Calculated properties

With DFT-r2SCAN, we obtain for ThPtGa (P6̄2m, #189) a net magnetic moment of 0.00 μB/formula unit.

With DFT-PBEsol, we obtain for kappa-gallium oxide (Pna2₁, #33) a net magnetic moment of 0.00 μB/formula unit.

With DFT-r2SCAN, we obtain for V₂CrS₆ (P3̄1m, #162) (remark: another spin order may be lower) a net magnetic moment of 4.05 μB/formula unit.

With r2SCAN+rVV10, we obtain for NaScHfO₄ (Pmc2₁, #26) a net magnetic moment of 0.00 μB/formula unit.